Computed values

- SnGeSe₂ in Pm: DFT-LDA cell volume V 95.84 Å³, number of formula units Z 1
- SrSi in Cmcm: r2SCAN meta-GGA cell volume V (Z = 4) 221.5 Å³, volume per atom 27.68 Å³